{"compound": "Y-Sc-Ni compound YScNi₂", "space_group": "Fm3̄m", "method": "r²SCAN", "position of the reflectivity dip [nm]": 450, "reflectance at the dip minimum [%]": 39}
{"compound": "Nb-Ni-Pd compound NbNi₂Pd₃", "space_group": "Cmmm", "method": "r²SCAN", "position of the reflectivity dip [nm]": 600, "reflectance at the dip minimum [%]": 60}
{"compound": "AgSe₃Te₂", "space_group": "I4/mmm", "method": "r2SCAN+rVV10", "position of the reflectivity dip [nm]": 570, "reflectance at the dip minimum [%]": 74}
{"compound": "CaY₂Se₃ (calcium yttrium selenide)", "space_group": "Immm", "method": "r²SCAN", "position of the reflectivity dip [nm]": 490, "reflectance at the dip minimum [%]": 6}
{"compound": "Ni-Pt-Al compound Ni₅PtAl₆", "space_group": "Cmmm", "method": "r²SCAN", "position of the reflectivity dip [nm]": 620, "reflectance at the dip minimum [%]": 33}
{"compound": "Li-Y-Al compound LiY₆Al₅", "space_group": "Cmmm", "method": "r²SCAN", "position of the reflectivity dip [nm]": 400, "reflectance at the dip minimum [%]": 54}
{"compound": "Ti-Cu-Zn compound TiCu₄Zn₃", "space_group": "P4/mmm", "method": "r²SCAN", "position of the reflectivity dip [nm]": 610, "reflectance at the dip minimum [%]": 50}
{"compound": "AsSc₂Se", "space_group": "P6₃/mmc", "method": "r²SCAN", "position of the reflectivity dip [nm]": 440, "reflectance at the dip minimum [%]": 30}